When Ba4N2ClF in R-3m is calculated with r2SCAN+rVV10, the avg. Bader vol. (Ba) is 27.0 Å^3, the avg. Bader vol. (N) is 20.7 Å^3, the avg. Bader vol. (Cl) is 32.6 Å^3 and the avg. Bader vol. (F) is 16.5 Å^3.